Simulation summary

formula  symmetry  case  method  result
AcPdTaO₆  P-31c  -  r²SCAN  field gradient Vzz (Ac) -23.7 ×10²¹ V/m²; field gradient's asymmetry (Ac) 0.00; field gradient Vzz (Ta) 9.77 ×10²¹ V/m²; field gradient's asymmetry (Ta) 0.00; quadrupole coupling size (Ta) 749 MHz; highest NQR line (Ta) 160 MHz
NbMoS₃Se  P3m1  uniaxial strain ∥ [11-20]: +0.75%  r2SCAN+D3(BJ)  density of states within about 0.2 eV of the Fermi level 0.484 states/eV per atom; energy relative to the unstrained cell 0.584 meV/atom; uniaxial stress, positive in tension 1.260 GPa